Computed values

r²SCAN+U gives MnKCs₂F₆ (I4/mmm) a Curie–Weiss temperature of -0.21 K. Experiment gives it a Curie-Weiss temperature of -5 K (powder, magnetic susceptibility).

DFT-r2SCAN predicts that Ba₂GdC₂O₆F₃ (Pbcn) has a Curie–Weiss temperature of -0.30 K.

r²SCAN+U predicts that Zn2FeTa2O8 (C2/c) has a Curie–Weiss temperature of -2.7 K.

DFT-r2SCAN predicts that Gd₂RaF₈ (C2/m) has a Curie–Weiss temperature of -0.37 K.

r²SCAN+U predicts that UPdNiO₆ (P4₂nm) has a Curie–Weiss temperature of -20 K.

r²SCAN+U gives Cr₃Li₃SiO₈ (R-3m) a Curie–Weiss temperature of -280 K.

DFT-r2SCAN predicts that SnFeSr₂O₆ (P4/mmm) has a Curie–Weiss temperature of 647 K.

DFT-r2SCAN gives CoCrV₆ (Cmmm) a Curie–Weiss temperature of 11 K.